formula; space group; theory; remark; result
tetragonal VNb4; I4/m, #87; DFT-PBEsol; -; "cell volume 166.3 Å³; number of formula units Z 2"
GaSbO4; I41md; r2SCANh; -; unit cell volume (Z = 4) 255.1 Å³
monoclinic Zr6N5O; C2/m, #12; DFT-PBEsol; -; "conventional cell volume (24 atoms) 283.7 Å³; volume per atom 11.82 Å³"
trigonal IrRuSrO6; P312, #149; DFT-r2SCAN; doubtful; "unit-cell volume 125.0 Å³; number of atoms in the cell 9"